r²SCAN+U run on ferrous selenate (FeSeO4) in Cmcm finished: energy above the convex hull = 76 meV per atom, density = 4.36 g/cc
r²SCAN+rVV10 run on Bi2Pb2RbCs in Imm2 finished: energy above the convex hull = 12 meV per atom, cohesive energy of the solid = 2.54 eV per atom, density = 7.20 g/cc, heat of formation with spin-orbit effects included = -0.405 eV per atom
r²SCAN+U run on MgCo4(P2O7)4 in P1 finished: energy above the convex hull = 113 meV per atom, density = 3.18 g/cc
r²SCAN+rVV10 run on Li3Sr2PaSe6 in C2/m finished: energy above the convex hull = 21 meV per atom, cohesive energy of the solid = 4.43 eV per atom, density = 4.92 g/cc, heat of formation with spin-orbit effects included = -1.785 eV per atom